Calculated properties

Formula, Symmetry, Method, Result
lead cadmium zirconium oxide Pb15CdZr16O48, Imm2, HSE06, unit-cell volume 2318 Å³; number of atoms in the cell 160; volume per atom 14.49 Å³
indium gallium nitride InGa4N5, Imm2, PBE, unit-cell volume 250.9 Å³; number of formula units Z 2; volume per atom 12.54 Å³
ReCo2Be20 intermetallic, Fd-3m, r2SCAN, unit-cell volume (Z = 8) 1579 Å³
InHfSb, P4/nmm, r²SCAN+SOC, unit-cell volume 144.6 Å³; number of formula units Z 2; volume per atom 24.10 Å³
Y6Bi2AsTe3, C2/m, r²SCAN+rVV10, unit-cell volume 696.7 Å³; number of atoms in the cell 24
calcium silver gold arsenide Ca2AgAuAs2, Amm2, r2SCAN, unit-cell volume (48 atoms) 1076 Å³
magnesium silver tin sulfide MgAg2SnS4, I-4, BEEF-vdW, unit-cell volume (Z = 2) 400.3 Å³; volume per atom 25.02 Å³
Y5Ru2Sn intermetallic, I4/mcm, r2SCAN, unit-cell volume 811.2 Å³; number of atoms in the cell 32
strontium nickel osmium oxide Sr2NiOsO6, P2_1/c, r2SCAN, unit-cell volume (Z = 2) 241.4 Å³
cesium lutetium iron oxide CsLuFeO3, Imm2, LDA, unit-cell volume 170.7 Å³; number of atoms in the cell 12
cerium neodymium promethium nitride Ce3NdPm2N6, C2/m, r2SCAN, unit-cell volume (Z = 2) 395.0 Å³
RbBiO2, C2/c, PBE, unit-cell volume (16 atoms) 366.6 Å³; volume per atom 22.92 Å³
cadmium scandium nitride CdSc3N, Pm-3m, r²SCAN+rVV10, unit-cell volume (5 atoms) 88.21 Å³
praseodymium titanium aluminum oxide Pr2TiAlO6, R-3, PBE, unit-cell volume (hexagonal axes) 345.2 Å³; number of formula units Z 3
magnesium cobalt neptunium oxide Mg2CoNpO6, R3, r²SCAN+U, unit-cell volume (hexagonal axes) 342.6 Å³; number of formula units Z 3; volume per atom 11.42 Å³
B2 C2 Nd1, P4/mbm, r2SCAN, unit-cell volume (10 atoms) 111.0 Å³
tungsten phosphide WP, P6_3/mmc, PBE, unit-cell volume 58.31 Å³; number of atoms in the cell 4; volume per atom 14.58 Å³
CaNiCu4 intermetallic, P-6m2, r2SCAN, unit-cell volume 86.04 Å³; number of formula units Z 1; volume per atom 14.34 Å³
AlGaSe3, R32, MACE-MPA-0 (machine-learned potential), "unit-cell volume (hexagonal axes, Z = 6) 646.6 Å³"
LuScCu2O2Te2, P4mm, r2SCAN, unit-cell volume 139.1 Å³; number of atoms in the cell 8
V4CrW, P2/m, N12, unit-cell volume (Z = 1) 78.69 Å³
B1 P1, P-6m2, r²SCAN+rVV10, unit-cell volume (Z = 2) 65.26 Å³
Br1 Te1 Y1, Pmmn, rev-vdW-DF2, unit-cell volume (Z = 2) 206.6 Å³; volume per atom 34.44 Å³
hafnium zirconium oxide HfZr4O10, I4/mmm, PBEsol, unit-cell volume 323.4 Å³; number of formula units Z 2